Q: What does r2SCAN+rVV10 give for CuAgCs2Br5 [P4/mmm]?
A: The largest atomic moment is 0.35 μB, the magnetisation is 0.00 T, the size of the spin polarisation at Fermi level is 0.0 % and the lead of parallel spins over the best other order is -12 meV per magnetic atom.

Task: estimate the r2SCAN result for PdBF5 [P2_1].
Answer: largest atomic moment 1.29 μB, magnetisation 0.00 T and lead of parallel spins over the best other order -68 meV per magnetic atom

Task: estimate the r2SCAN result for LiMnVS3 [R3c].
Answer: largest atomic moment 4.04 μB, magnetisation 0.00 T, size of the spin polarisation at Fermi level 0.0 % and lead of parallel spins over the best other order -4 meV per magnetic atom

Task: estimate the r2SCAN result for AlNi4Mn2Ti [P4/mmm].
Answer: largest atomic moment 3.69 μB, magnetisation 1.10 T, size of the spin polarisation at Fermi level 22 % and lead of parallel spins over the best other order 27.7 meV per magnetic atom